SevenNet-l3i5 (machine-learned potential) gives YWO4 (space group Cmmm) (+1.5% biaxial strain in the (010) plane) a strain-induced change in total energy of 8.535 meV per atom and an average in-plane stress (tensile positive) of 6.495 GPa.

LDA predicts that Cs<sub>2</sub>PdH<sub>4</sub> (space group P4<sub>2</sub>/mnm, no. 136) (uniaxial strain ∥ [001]: +3.6%, transverse dimensions constant) has a strain-induced change in total energy of 1.587 meV per atom and a uniaxial normal stress (compression negative) of 0.664 GPa.

r²SCAN predicts that InAl<sub>2</sub>NP<sub>2</sub> (space group I-4m2, no. 119) (sheared by +0.75% between the [100] and [001] axes) has a strain-induced change in total energy of 0.183 meV per atom and a shear component of the stress tensor of 0.444 GPa.

r²SCAN gives Cs<sub>2</sub>Ac<sub>2</sub>SeS<sub>3</sub> (space group Pm, no. 6) (uniaxial strain ∥ [100]: +1.6%, transverse dimensions constant) a strain-induced change in total energy of 1.889 meV per atom and a uniaxial normal stress (compression negative) of 1.035 GPa.

PET-OMat-S+D3(BJ) (machine-learned potential) predicts that CuGaSeTe (space group I2<sub>1</sub>2<sub>1</sub>2<sub>1</sub>, no. 24) ((100) in-plane biaxial strain of +0.8%) has a strain-induced change in total energy of 0.573 meV per atom and an average in-plane stress (tensile positive) of 0.490 GPa.

rev-vdW-DF2 predicts that CdI2-type hafnium disulfide ((0001) in-plane biaxial strain of -0.75%) has a strain-induced change in total energy of 1.454 meV per atom and an average in-plane stress (tensile positive) of -1.299 GPa.

MACE-MPA-0 (machine-learned potential) gives MnFe<sub>2</sub>Pd<sub>2</sub>Ni<sub>7</sub> (space group Pmm2, no. 25) ((001) in-plane biaxial strain of -1.5%) a strain-induced change in total energy of 4.608 meV per atom and an average in-plane stress (tensile positive) of -4.242 GPa.

EAM (force field) gives Ta<sub>5</sub>W<sub>2</sub> (space group C2/m, no. 12) ((001) in-plane biaxial strain of -1%) a strain-induced change in total energy of 3.334 meV per atom and an average in-plane stress (tensile positive) of -3.089 GPa.

PBEsol gives Y<sub>2</sub>GaAl<sub>4</sub>Si (space group Amm2, no. 38) ((001) in-plane biaxial strain of +1.5%) (remark: doubtful) a strain-induced change in total energy of 2.259 meV per atom.

rigid-ion Morse (force field) predicts that magnesium metasilicate post-perovskite (space group Cmcm, no. 63) ((001) in-plane biaxial strain of -2%) has a strain-induced change in total energy of 9.163 meV per atom and an average in-plane stress (tensile positive) of -8.830 GPa.